Simulation summary

HSE06 predicts that silver tantalum oxide (AgTaO3) in C2/m has a calculated band gap of 3.43 eV. PET-OMat, harmonic, on a structure that the potential relaxed and DFT didn't gives AlB2-type MgB2 in P6/mmm (remark: without LO-TO splitting) a highest zone-center phonon of 686 cm⁻¹. r2SCAN+rVV10 gives AgGeTeSe in P4mm a unscreened plasma energy of free electrons of 4.98 eV, a least unscreened plasma energy over polarisations of 0.74 eV, a lowest plasmon of 1.76 eV, a width of clear window above plasmon of 0.00 eV, a sunlight absorbed by an opaque piece of 50 % and a daylight through a 10 nm film of 35 %. r2SCAN predicts that CaLaRu2Sn2 in P4mm has a unscreened plasma energy of free electrons of 2.38 eV, a least unscreened plasma energy over polarisations of 1.97 eV, a lowest plasmon of 12.56 eV, a sunlight absorbed by an opaque piece of 51 %, a daylight through a 10 nm film of 29 % and a width of hyperbolic range of 0.00 eV. r2SCAN+U predicts that Mn2(CO3)3 in P1 has an energy above hull of 70 meV/atom and a density of 2.66 g/cm³. PBEsol+DMFT at 600 K predicts that double perovskite Ba2MnMoO6 in Fm-3m (double counting: following, kelvin: 600) has a magnetic ions' share of the states at the poorer edge of the gap by DMFT, taken as 0 if there is no gap or a wide band sets it of 0.00 %. HSE06+D3 gives ordered Zr0.25Ti0.75Se3 in Cm (+0.5% uniaxial strain along [100]) a volume of 22.4 Å³ per atom. HSE06 + SOC gives conduction electrons in calcium gallium tantalum oxide (CaGaTaO5) in C2/c a highest power factor over relaxation time (300 K) of 6.4 ×10¹⁰ W/(m K² s), a highest power factor over relaxation time (600 K) of 21 ×10¹⁰ W/(m K² s) and a highest power factor over relaxation time (900 K) of 38 ×10¹⁰ W/(m K² s). r2SCAN + SOC gives Zn2SiTe4 in I-42m a undoped conductivity over relaxation time (a, 900 K) of 0.0019 ×10¹⁸ per Ω m s and a undoped conductivity over relaxation time (c, 900 K) of 0.0018 ×10¹⁸ per Ω m s. r2SCAN+rVV10 with HSE06 band edges gives the Sb(0001)/AlN(11-20) contact (remark: this method failed a lab check: a barrier's change between two metals on one substrate) an electron barrier of 3.19 eV and a hole barrier of 2.46 eV. r2SCAN shifted to the HSE06 gap predicts that calcium silver tantalum oxide (Ca2AgTaO6) in P2_1/m has a calculated onset above band gap of 0.24 eV, an onset of direct absorption at 10 per μm of 2.13 eV, a direct absorption at 589 nm of 7.0 per μm and an efficiency of an ideal solar cell 0.5 μm thick by direct absorption of 21.0 %. r2SCAN predicts that intermetallic CaPdPt2 in R-3m has a states at the Fermi level per eV per atom of its element (Ca 3d) of 0.095, a states at the Fermi level per eV per atom of its element (Pd 4d) of 0.61 and a states at the Fermi level per eV per atom of its element (Pt 5d) of 0.67.